When In0.3125Ga0.6875As/In0.4375Al0.5625As0.25P0.75 on In0.125Ga0.875As(001) is calculated with HSE06 with spin–orbit coupling, the conduction band offset Ec(In0.4375Al0.5625As0.25P0.75) − Ec(In0.3125Ga0.6875As) is 0.503 eV, the valence band offset Ev(In0.3125Ga0.6875As) − Ev(In0.4375Al0.5625As0.25P0.75) is 0.703 eV, the calculated energy gap of In0.3125Ga0.6875As is 0.848 eV and the calculated energy gap of In0.4375Al0.5625As0.25P0.75 is 2.05 eV.
We ran r²SCAN on the Ti-W compound TiW7 in P4/mmm and found that its principal plasma energy ratio ħω_p,mid/ħω_p,max is 0.96, its solar absorptivity of a planar surface is 37 %, its visible light transmittance of a film 10 nm thick is 19 %, its LSPR quality factor −ε′/ε″ (λ = 633 nm) is 0.08, its optical reflectivity at a wavelength of 633 nm is 59 % and its reflectance difference between polarizations at 633 nm is 1 points.
We ran r²SCAN on USi2 in I41/amd and found that its magnetic moment per atom is 0.00 μB per atom.
We ran r2SCAN+U on Mg13Ni4VO18 (magnesium nickel vanadium oxide) in C2 and found that its largest atom-resolved magnetic moment is 2.21 Bohr magnetons, its magnetization is 0.00 T and its energy of the lowest non-ferromagnetic order relative to the ferromagnetic state is -48 meV per magnetic atom.
When TiNiZn in Cmcm is calculated with r²SCAN, the CIE L* is 79, the CIELAB red-green coordinate a* is 2, the yellowness (b*) is 2 and the CIELAB chroma C* is 3.
When the La-Fe-Al compound LaFe4Al8 in P1 (j: 0.79, double counting: fixed, kelvin: 600) is calculated with PBEsol+DMFT at 600 K with J = 0.79 eV and a fixed double counting, paramagnetic, the DMFT gap in the paramagnetic phase is 0.0 eV, the max. long-lived local moment mz (DMFT, PM phase) is 1.90 Bohr magnetons and the largest DMFT instantaneous on-site magnetic moment (z component) is 2.40 Bohr magnetons.
We ran r²SCAN on La2PtCu3Ge4 in P-4m2 and found that its CIE L* is 77, its CIELAB red-green coordinate a* is -4, its yellowness (b*) is 3 and its CIELAB chroma C* is 5.
We ran r2SCAN+rVV10 on amorphous Ta71Si24Al5 oxide (remark: a learned potential made the glass) and found that its high-frequency dielectric constant is 3.47 and its static permittivity εs is 12.4.
We ran HSE06 on the (100) facet of Sr4PbSe5 (strontium lead selenide) in I4/m (19.6 Å film) and found that its calculated E_gap is 2.49 eV.
We ran r²SCAN on shannonite (dilead oxide carbonate) and found that its hole Fröhlich parameter αh is 7.12 and its average LO phonon energy is 36 meV.
We ran HSE06 on MgZn4Te5 (magnesium zinc telluride) in I-4 and found that its calculated E_gap is 2.49 eV.
We ran r²SCAN on CaEr2S4 in Pnma and found that its CBM effective mass is 0.48 m_0.